Simulation summary

crystal  symmetry  functional  energy of formation [eV per atom]
K2Mg2O3  P21/c  r²SCAN  -2.18
monoclinic Sr5As3  C2/m  r²SCAN  -1.28
triclinic C22H30CuN4O14S2  P-1  r²SCAN+rVV10  -0.47
tetragonal Sc4NiIr3  I4/mmm  r²SCAN  -0.99